{"formula": "Sn2Cl3F", "sg": "C2/m", "xc": "r2SCAN+rVV10", "electron mass (at 8° from a) [m_e]": 0.47, "electron mass (along b) [m_e]": 0.59, "electron mass (at 8° from the normal to the ab plane) [m_e]": 1.9}
{"formula": "FrCa2Ta3O10", "sg": "P4/mmm", "xc": "r2SCAN meta-GGA", "electron mass (in the ab plane) [m_e]": 0.30}
{"formula": "ordered Na0.5Li0.5CuF4", "sg": "I422", "xc": "r2SCAN meta-GGA", "electron mass (in the ab plane) [m_e]": 7.2, "electron mass (along c) [m_e]": 1.8}
{"formula": "Na3Zn2RuO6", "sg": "C2/m", "xc": "r2SCAN meta-GGA", "electron mass (along b) [m_e]": 1.5, "electron mass (along a) [m_e]": 4.2}
{"formula": "C17H15NO", "sg": "P-1", "xc": "r2SCAN+rVV10", "electron mass (at 8° from a) [m_e]": 2.1, "electron mass (at 15° from the normal to the ab plane) [m_e]": 7.2, "electron mass (at 15° from b) [m_e]": 19}
{"formula": "NdHoCl3", "sg": "C2/m", "xc": "r2SCAN+rVV10", "electron mass (along b) [m_e]": 0.98, "electron mass (at 4° from c) [m_e]": 1.6, "electron mass (at 4° from the normal to the bc plane) [m_e]": 13}
{"formula": "Gd7CoI12", "sg": "P1", "xc": "r2SCAN+rVV10", "electron mass (along [111]) [m_e]": 18}
{"formula": "CaMgAmNbO6", "sg": "Pc", "xc": "r2SCAN meta-GGA", "electron mass (at 25° from the normal to the bc plane) [m_e]": 4.5, "electron mass (along b) [m_e]": 4.7, "electron mass (at 5° from [10−1]) [m_e]": 20}
{"formula": "Na2ErSbS4", "sg": "P2/m", "xc": "r2SCAN meta-GGA", "electron mass (along b) [m_e]": 0.22, "electron mass (at 2° from a) [m_e]": 0.47, "electron mass (at 2° from the normal to the ab plane) [m_e]": 2.2}
{"formula": "Sr2GaNbO6", "sg": "C2/m", "xc": "r2SCAN meta-GGA", "electron mass (along b) [m_e]": 1.5, "electron mass (along c) [m_e]": 1.7, "electron mass (normal to the bc plane) [m_e]": 3.7}
{"formula": "Na3Ce2AcTe6", "sg": "C2/m", "xc": "r2SCAN+rVV10", "electron mass (along a) [m_e]": 16, "electron mass (along b) [m_e]": 17}
{"formula": "Ba3CeTiS6", "sg": "R-3c", "xc": "r2SCAN+rVV10", "electron mass (in the ab plane) [m_e]": 3.4, "electron mass (along c) [m_e]": 2.6}
{"formula": "KAl2Br8", "sg": "P-1", "xc": "r2SCAN+rVV10", "electron mass (at 6° from c) [m_e]": 19}
{"formula": "BaCdPoO", "sg": "P63mc", "xc": "r2SCAN+rVV10", "electron mass (in the ab plane) [m_e]": 0.12, "electron mass (along c) [m_e]": 0.26}
{"formula": "CsNiH3", "sg": "P63/mmc", "xc": "r2SCAN meta-GGA", "electron mass (in the ab plane) [m_e]": 3.0, "electron mass (along c) [m_e]": 0.50}
{"formula": "Ba2PdIrO6", "sg": "I4/m", "xc": "r2SCAN meta-GGA", "electron mass (in the ab plane) [m_e]": 1.9, "electron mass (along c) [m_e]": 2.9}